DFT results

At the r2SCAN+rVV10 level, Cs₃CdBr₅ in I4/mcm, #140 shows a shear modulus of elasticity of 7.7 GPa, a Young's modulus of 19.3 GPa, a Poisson's ratio of 0.26, a mass per unit volume of 4.31 g/cm³, a bulk modulus B of 13.5 GPa and a Ranganathan–Ostoja-Starzewski anisotropy index of 0.74. At the r2SCAN0 level, SrMn2As2 in P-3m1 shows a theoretical energy gap of 2.1 eV.